Compound & Space group & measured & Functional & Result \\
\hline
NiHPO$_4$·3H$_2$O & P1 & - & r²SCAN+U+rVV10 & calculated density 2.78 g/cm^3 \\
scheelite-type ZrSiO$_4$ & - & density 5.16 g/cm³ (reidite, scheelite type) & r2SCAN & calculated density 5.15 g/cm^3; energy above the lowest-energy combination of other phases 69 meV/atom; cohesive energy 6.97 eV atom⁻¹ \\